compound, symmetry, functional, result
Al2SbBi, I-42d, r2SCAN+rVV10, volume of the unit cell 487.5 Å³; number of atoms in the cell 16
Pr2Ni5B4, C2/m, r2SCAN meta-GGA, unit-cell volume (22 atoms) 274.3 Å³
ZrSc₂N₂, Immm, r2SCAN meta-GGA, cell volume 141.9 Å³; number of atoms in the cell 10
GaAg₂BTe₂Se₂, C2, DFT (PBEsol), cell volume V 382.8 Å³; number of atoms in the cell 16